DFT results

We ran DFT (r2SCAN) on AmRbFr2F6 (R-3m) and found that its electrons per atom (filled shells, Rb 4p) is 6.0, its band centre from the valence band top (filled shells, Rb 4p) is -10.48 eV, its electrons per atom (filled shells, Am 6d) is 1.0, its band centre from the valence band top (filled shells, Am 6d) is -5.48 eV, its electrons per atom (filled shells, Am 5f) is 6.2 and its band centre from the valence band top (filled shells, Am 5f) is -0.50 eV.